Q: What does r2SCAN give for Sr3GdRhO6 (R-3c)?
A: The bulk modulus B is 117 GPa.